Calculated properties

RuIr [R-3m], in the RuNi lattice
functional: DFT-PBEsol
lowest ω_opt(Γ) (< 0 if imaginary): 161.4 cm-1